First-principles data

When KNaRh2Sn5 (I4/mcm) is calculated with r²SCAN, the unit cell volume is 927.7 Å³ and the number of atoms in the cell is 36.
When RhCu2 (P-3m1) is calculated with r²SCAN, the unit cell volume is 37.24 Å³, the number of formula units Z is 1 and the volume per atom is 12.41 Å³.